Computed values

Task: estimate the GGA-PBEsol result for trigonal Ta4TiC2N3 [P3m1] (remark: without LO-TO splitting).
Answer: highest zone-center phonon 688 cm⁻¹

Q: What does r²SCAN give for monoclinic TlBa4Bi3O12 [C2/m]?
A: The wavelength (dip in reflectance) is 610 nm and the reflectance (dip in reflectance) is 11 %.

Q: What does r²SCAN give for orthorhombic Eu3Pd4P4 [Pmmm]?
A: The computed band gap is 0.00 eV.

Q: What does r2SCAN with HSE06 band edges give for Ba on the Cs site in trigonal CsNO2 (caesium nitrite) [P3121] (in equilibrium with the host's decomposition products) (remark: further charges may be stable)?
A: The formation energy with Fermi level at valence band top (charge +1) is -1.02 eV and the formation energy with Fermi level at valence band top (charge 0) is 1.16 eV.

Task: estimate the r2SCAN+rVV10 result for tetragonal ZnAu2I4 [I-42m].
Answer: field gradient Vzz (Zn) 1.59 ×10²¹ V/m², field gradient's asymmetry (Zn) 0.00, quadrupole coupling size (Zn) 4.68 MHz, highest NQR line (Zn) 1.40 MHz, field gradient Vzz (I) -27.8 ×10²¹ V/m² and field gradient's asymmetry (I) 0.28

Q: What does r²SCAN give for tetragonal V5Ru4Rh [P4/mmm]?
A: The electrons per atom (filled shells, V 3d) is 3.8, the band centre from the Fermi level (filled shells, V 3d) is -2.60 eV, the electrons per atom (filled shells, Ru 4d) is 7.3, the band centre from the Fermi level (filled shells, Ru 4d) is -3.57 eV, the electrons per atom (filled shells, Rh 4d) is 8.3 and the band centre from the Fermi level (filled shells, Rh 4d) is -3.57 eV.

Q: What does r2SCAN+D4 give for trigonal In5AlP4As2 [P3m1]?
A: The formation energy is -0.40 eV per atom.

Q: What does r²SCAN give for triclinic CuAu2PS4 [P1]?
A: The electrons per atom (filled shells, Cu 3d) is 9.8, the band centre from the valence band top (filled shells, Cu 3d) is -2.00 eV, the electrons per atom (filled shells, Au 5d) is 9.6, the band centre from the valence band top (filled shells, Au 5d) is -3.71 eV, the electrons per atom (filled shells, P 3p) is 2.8 and the electrons per atom (filled shells, S 3p) is 4.5.

Task: estimate the r²SCAN result for hexagonal Ti4AuInN2 [P-6m2].
Answer: volume 13.8 Å³ per atom

Task: estimate the r²SCAN result for tetragonal Sc2ZrPd3 [P4/mmm].
Answer: plasma frequency 5.13 eV, rms Fermi velocity 5.18 ×10⁵ m/s, resistivity times mean free path 10.4 ×10⁻¹⁶ Ω m², lowest plasma frequency 4.13 eV, highest plasma frequency 5.56 eV and resistivity times mean free path along best axis 9.06 ×10⁻¹⁶ Ω m²

Q: What does r²SCAN give for orthorhombic TiAlO3 [Pnma]?
A: The density is 4.558 g/cm³, the mean distance to the nearest neighbour is 1.913 Å, the lattice constant a is 5.194 Å, the lattice constant b is 7.101 Å, the lattice constant c is 4.854 Å and the mean distance from the Ti site to its 8 nearest neighbours is 2.227 Å.

Q: What does r2SCAN with HSE06 band edges give for an O-site vacancy in KTP-type KSnO(PO4) (4a (0.24, 0.54, 0.68))?
A: The emission width at 300 K (electron capture at charge +2) is 0.76 eV.

Task: estimate the r2SCAN+rVV10 result for KSbSeS [C2].
Answer: computed least direct gap 1.56 eV and computed band gap with spin-orbit coupling 1.43 eV

Q: What does r²SCAN give for monoclinic Sr6FeIr2O12 [C2/m]?
A: The magnetisation is 0.32 T and the spin polarisation at Fermi level is -100 %.

Q: What does r2SCAN with HSE06 band edges give for F on the O site in monoclinic SrGa2Si2O8 [P21/c] (crystallographic site 4e at (0.27, 0.64, 0.01), synthesis conditions most favoring the defect)?
A: The formation energy with Fermi level in mid gap is 0.74 eV.

Task: estimate the r²SCAN result for the orthorhombic Li3RhH6 (001) surface [Pnma] (outermost layer H, subsurface a half-occupied layer of Li and 2 H).
Answer: surface energy 0.42 J/m²

Task: estimate the r2SCAN+rVV10 with HSE06 band edges result for N on the Se site in monoclinic Rb2AgAs3Se6 [P21/c] (crystallographic site 4e at (0.22, 0.11, 0.92), synthesis conditions most favoring the defect) (remark: further charges may be stable).
Answer: formation energy with Fermi level in mid gap 2.30 eV

Q: What does r²SCAN give for SrCaPb [Pnma]?
A: The nearest neighbours (Ca–Pb) is 3.22 Å and the nearest neighbours (Sr–Pb) is 3.49 Å.

Q: What does r2SCAN+SOC give for electrons in cubic CaMgNiH4 [P213]?
A: The Seebeck coefficient at 900 K (doping 1e+18 per cm³) is -842 μV/K, the Seebeck coefficient at 900 K (doping 1e+19 per cm³) is -643 μV/K, the Seebeck coefficient at 900 K (doping 1e+20 per cm³) is -445 μV/K and the Seebeck coefficient at 900 K (doping 1e+21 per cm³) is -246 μV/K.

Q: What does r²SCAN give for orthorhombic Ta2Nb3O12 [Pbcn]?
A: The states at the Fermi level per eV per atom of its element (Ta 5d) is 1.17, the states at the Fermi level per eV per atom of its element (Nb 4d) is 0.80 and the states at the Fermi level per eV per atom of its element (O 2p) is 0.040.

Q: What does r²SCAN give for trigonal Ac2O2Se [P-3m1]?
A: The rms displacement at 298 K (Ac, c) is 0.070 Å, the rms displacement at 298 K (Ac, perpendicular to c) is 0.071 Å, the rms displacement at 298 K (O, c) is 0.085 Å, the rms displacement at 298 K (O, perpendicular to c) is 0.091 Å, the rms displacement at 298 K (Se, c) is 0.079 Å and the rms displacement at 298 K (Se, perpendicular to c) is 0.088 Å.

Q: What does GGA-PBEsol give for tetragonal HfZn2Sb [I-4m2]?
A: The lowest optical phonon at the zone centre (negative if imaginary) is 83.76 cm⁻¹, the resistivity from phonons at 300 K (in the basal plane) is 18.46 μΩ cm, the resistivity from phonons at 300 K (along c) is 29.48 μΩ cm, the electron-phonon coupling constant λ is 0.338 and the electrons' mean free path at 300 K is 8.351 nm.

Q: What does DD-r2SCANH+SOC give for orthorhombic Cu2CdSiSe2Te2 [Fmm2]?
A: The computed widest gap near the Fermi level is 1.110 eV and the computed gap between filled and empty levels is 1.110 eV.

Task: estimate the r2SCAN+rVV10 result for the orthorhombic Al4SnO7 (100) surface [Pmn21] (remark: edges about 0.7 eV deeper on a face of like energy).
Answer: surface semilocal electron affinity 2.48 eV and surface semilocal ionisation energy 6.40 eV

Task: estimate the rSCAN result for tetragonal Mg3BeN2O [P4/mmm].
Answer: computed smallest direct gap 1.992 eV

Q: What does r²SCAN give for monoclinic NiGeTe [P21/c]?
A: The unscreened plasma energy of free electrons is 2.24 eV, the least unscreened plasma energy over polarisations is 2.06 eV, the lowest plasmon is 17.82 eV, the sunlight absorbed by an opaque piece is 42 %, the daylight through a 10 nm film is 13 % and the width of hyperbolic range is 0.00 eV.

Q: What does r2SCAN+SOC give for electrons in monoclinic Ag2Mo3Te3O16 [C2]?
A: The Seebeck coefficient at 900 K (doping 1e+18 per cm³) is -751 μV/K, the Seebeck coefficient at 900 K (doping 1e+19 per cm³) is -552 μV/K, the Seebeck coefficient at 900 K (doping 1e+20 per cm³) is -355 μV/K and the Seebeck coefficient at 900 K (doping 1e+21 per cm³) is -165 μV/K.

Q: What does r2SCAN+rVV10 give for monoclinic CrSb2S6 [C2/m] (at a temperature of 300 K)?
A: The cubic forces at classical thermal displacements percent of harmonic is 17, the four phonon percent of heat carrying phonons scattering is 5 and the tunnelling percent of conductivity is 2.

Q: What does r²SCAN give for orthorhombic Na2RuH6 [Cmcm]?
A: The electron effective mass is 0.67 electron masses.

Q: What does r2SCAN+SOC give for electrons in AsTeSe [C2/m] (remark: The undoped crystal's own electrons and holes change the coefficient by 10 μV/K or more up to 10¹⁸ per cm³ at 300 K, up to 10¹⁹ at 600 K and up to 10²⁰ at 900 K, and the second set's often at heavier doping and lower temperature too. Those values, of which some even have their sign reversed, hang on the gap, and on giving electrons and holes the same relaxation time. r2SCAN usually makes a gap too narrow. HSE06 gives these bands a gap of 0.43 eV)?
A: The highest power factor over relaxation time (300 K) is 16 ×10¹⁰ W/(m K² s), the highest power factor over relaxation time (600 K) is 51 ×10¹⁰ W/(m K² s) and the highest power factor over relaxation time (900 K) is 90 ×10¹⁰ W/(m K² s).

Q: What does r²SCAN give for tetragonal YTaGe [I4/mmm]?
A: The states at Fermi level with spin-orbit coupling is 0.53 per eV per atom.

Task: estimate the r²SCAN result for orthorhombic CaSnS3 [Pnma].
Answer: electron density of states mass 0.99 m_e, effective density of conduction states at 300 K 2.5e+19 per cm³, distance to the next conduction band 0.14 eV, hole mass 0.86 m_e, hole density of states mass 2.9 m_e and effective density of valence states at 300 K 1.2e+20 per cm³